- C₂La₅Si₂ in Pbam: r2SCAN nearest-neighbour spacing d(C–C) 1.38 Å, minimum La–C interatomic distance 2.42 Å, minimum La–Si interatomic distance 3.11 Å
- As₂Cs₄S₅ in Cm: r²SCAN+rVV10 minimum As–S interatomic distance 2.21 Å, minimum Cs–S interatomic distance 3.35 Å